Computed values

When amorphous B:H (41 at.% H, 1.688 g/cc) is calculated with r2SCAN+rVV10 (remark: a learned potential made the glass), the modulus of elasticity is 122.620 GPa, the average coordination number is 6.175, the bond length averaged over all bonds is 1.770 Å, the energy of formation ΔE_f is 0.043 eV atom⁻¹ and the P is 8.098 GPa.

When amorphous Si0.714B0.114N0.171:H (30 at.% H, 2.081 g/cc) is calculated with r2SCAN+rVV10 (remark: a learned potential made the glass), the modulus of elasticity is 85.8 GPa, the average coordination number is 3.85, the bond length averaged over all bonds is 2.120 Å, the energy of formation ΔE_f is -0.0573 eV atom⁻¹ and the P is 1.4 GPa.

When amorphous Si–C–O–H (47 at.% Si, 15 at.% C, 10 at.% O and 28 at.% H, 1.804 g/cc) is calculated with r2SCAN+rVV10 (remark: a learned potential made the glass), the modulus of elasticity is 56.3 GPa, the bond length averaged over all bonds is 2.117 Å, the energy of formation ΔE_f is -0.251 eV atom⁻¹ and the P is -1.6 GPa.